{"formula": "rhombohedral InMg2SbO6", "sg": "No. 146", "xc": "the RPA on formation and cohesion (on r2SCAN's orbitals)", "E_coh (RPA) [eV per atom]": 4.56}
{"formula": "Heusler InNi2Sc", "xc": "the RPA on formation and cohesion (on r2SCAN's orbitals)", "E_coh (RPA) [eV per atom]": 4.19}
{"formula": "orthorhombic InNi5Sc12", "sg": "No. 71", "xc": "the RPA on formation and cohesion (on r2SCAN's orbitals)", "E_coh (RPA) [eV per atom]": 4.30}
{"formula": "Rh2Pb3", "sg": "R-3c", "xc": "the RPA on formation and cohesion (on r2SCAN's orbitals)", "E_coh (RPA) [eV per atom]": 4.10, "random-phase-approximation (RPA) formation energy [eV per atom]": -0.04}